Crystal & Symmetry & Case & Functional & Remark & Result \\
\hline
TiSiO$_4$ & No. 216 & Si self-interstitial (Si$_{i}$) & r2SCAN with HSE06 band edges & further charges may be stable & zero-phonon transition energy for electron capture by the q = +2 defect 3.49 eV; Franck–Condon shift for electron capture at charge +2 1.21 eV; emission maximum assuming radiative electron capture by a center of charge +2 2.28 eV; luminescence band width at room temperature for capture of an electron by the defect with charge +2 0.68 eV \\
La$_2$Zr$_2$O$_7$ & No. 227 & Zr-on-La antisite defect (Zr$_{La}$) & r2SCAN with HSE06 band edges & further charges may be stable & ZPL for capture of a valence-band hole (initial charge state -3) 4.43 eV; reorganisation energy λ for hole capture by a centre of charge -3 0.91 eV; average phonon energy ⟨ħω⟩ for hole trapping at a defect of charge -3 40 meV; lower-bound estimate of the Huang–Rhys parameter S for hole trapping in charge state -3 22.9; vertical emission energy for radiative hole capture by the -3 state 3.51 eV \\
α-CaAlF$_5$ & - & Al-on-Ca antisite defect (Al$_{Ca}$) & r2SCAN with HSE06 band edges & further charges may be stable & ZPL for capture of a valence-band hole (initial charge state -1) 8.02 eV; reorganisation energy λ for hole capture by a centre of charge -1 2.21 eV; average phonon energy ⟨ħω⟩ for hole trapping at a defect of charge -1 51 meV; lower-bound estimate of the Huang–Rhys parameter S for hole trapping in charge state -1 43.1; classical hole capture barrier (q = -1) 3.81 eV; vertical emission energy for radiative hole capture by the -1 state 5.81 eV \\
KH & Fm-3m & Nd on K's site & r2SCAN with HSE06 band edges & - & ZPL for capture of a valence-band hole (initial charge state +1) 2.42 eV; reorganisation energy λ for hole capture by a centre of charge +1 0.67 eV; average phonon energy ⟨ħω⟩ for hole trapping at a defect of charge +1 103 meV; lower-bound estimate of the Huang–Rhys parameter S for hole trapping in charge state +1 6.4; classical hole capture barrier (q = +1) 1.16 eV; vertical emission energy for radiative hole capture by the +1 state 1.76 eV \\
DyPS4 & I41/acd & interstitial H & r2SCAN with HSE06 band edges & - & ZPL for capture of a valence-band hole (initial charge state -1) 1.94 eV; reorganisation energy λ for hole capture by a centre of charge -1 1.16 eV; vertical emission energy for radiative hole capture by the -1 state 0.78 eV; emission linewidth at room temperature for hole capture by the -1 charge state 0.61 eV \\
Ba$_2$MgSi$_2$O$_7$ & No. 113 & K on the Ba site (K$_{Ba}$) & r2SCAN with HSE06 band edges & further charges may be stable & zero-phonon transition energy for electron capture by the q = 0 defect 4.71 eV; Franck–Condon shift for electron capture at charge 0 1.21 eV; mean phonon energy of the q → q − 1 electron-capture transition with q = 0 73 meV; S (Huang–Rhys, lower bound) for e⁻ capture at q = 0 16.7; classical NMP barrier (e⁻ capture, initial charge state 0) 2.53 eV; emission maximum assuming radiative electron capture by a center of charge 0 3.50 eV \\
4H-SiC & - & Mo on the Si site (Mo$_{Si}$), site 2a at 0 0 0 & r2SCAN with HSE06 band edges & - & zero-phonon transition energy for electron capture by the q = +1 defect 1.77 eV; Franck–Condon shift for electron capture at charge +1 0.30 eV; mean phonon energy of the q → q − 1 electron-capture transition with q = +1 93 meV; S (Huang–Rhys, lower bound) for e⁻ capture at q = +1 3.2; classical NMP barrier (e⁻ capture, initial charge state +1) 1.80 eV; emission maximum assuming radiative electron capture by a center of charge +1 1.47 eV \\
rhombohedral β-CuSCN & - & As on the S site (As$_{S}$) & r2SCAN with HSE06 band edges & - & zero-phonon transition energy for electron capture by the q = 0 defect 2.18 eV; Franck–Condon shift for electron capture at charge 0 0.12 eV; emission maximum assuming radiative electron capture by a center of charge 0 2.06 eV; luminescence band width at room temperature for capture of an electron by the defect with charge 0 0.19 eV \\
Cs(NH$_3$)NH$_2$ & No. 62 & C on the N site (C$_{N}$), site 4c at 0.49 0.25 0.74 & r2SCAN with HSE06 band edges & - & zero-phonon transition energy for electron capture by the q = 0 defect 2.02 eV; Franck–Condon shift for electron capture at charge 0 1.06 eV; mean phonon energy of the q → q − 1 electron-capture transition with q = 0 58 meV; classical NMP barrier (e⁻ capture, initial charge state 0) 0.22 eV; emission maximum assuming radiative electron capture by a center of charge 0 0.96 eV; luminescence band width at room temperature for capture of an electron by the defect with charge 0 0.65 eV \\
Cd4ZnS5 & R3m & S on Zn's site & r2SCAN with HSE06 band edges & - & zero-phonon transition energy for electron capture by the q = +1 defect 1.55 eV; Franck–Condon shift for electron capture at charge +1 0.45 eV; mean phonon energy of the q → q − 1 electron-capture transition with q = +1 23 meV; classical NMP barrier (e⁻ capture, initial charge state +1) 0.68 eV; emission maximum assuming radiative electron capture by a center of charge +1 1.10 eV; luminescence band width at room temperature for capture of an electron by the defect with charge +1 0.37 eV \\
Ba$_7$Zr(BO$_3$)$_6$ & No. 148 & vacant O site (Va$_{O}$), site 18f at 0.04 0.87 0.17 & r2SCAN with HSE06 band edges & - & zero-phonon transition energy for electron capture by the q = +2 defect 2.90 eV; Franck–Condon shift for electron capture at charge +2 1.87 eV; mean phonon energy of the q → q − 1 electron-capture transition with q = +2 46 meV; S (Huang–Rhys, lower bound) for e⁻ capture at q = +2 40.6; classical NMP barrier (e⁻ capture, initial charge state +2) 0.14 eV; emission maximum assuming radiative electron capture by a center of charge +2 1.03 eV \\
YAl$_3$N$_4$ & No. 8 & N self-interstitial (N$_{i}$) & r2SCAN with HSE06 band edges & - & ZPL for capture of a valence-band hole (initial charge state -1) 2.03 eV; reorganisation energy λ for hole capture by a centre of charge -1 0.78 eV; average phonon energy ⟨ħω⟩ for hole trapping at a defect of charge -1 70 meV; lower-bound estimate of the Huang–Rhys parameter S for hole trapping in charge state -1 11.1; classical hole capture barrier (q = -1) 0.50 eV; vertical emission energy for radiative hole capture by the -1 state 1.25 eV \\